formula & space group & method & calculated band gap [eV] \\
\hline
C$_{14}$H$_{20}$CuN$_4$O$_{12}$Zn & P$\bar{1}$, No. 2 & HSE06 & 2.62 \\
(SF3)(BF4) & P213 & r²SCAN+rVV10 & 6.49 \\
GeSi3 & P-4m2 & HSE06 & 0.92 \\
ScPd$_3$Au$_3$ & R$\bar{3}$, No. 148 & HSE06 & 0.00 \\
Mg$_2$PtAl & P6$_3$/mmc, No. 194 & PBEsol & 0.00 \\
MgTaPd$_6$ & P4/mmm, No. 123 & HISS & 0.00 \\
sodium monoxide & P4$_2$/mnm, No. 136 & ωB97X & 7.01 \\
Li3SbO4 & P-43n & TM & 2.43 \\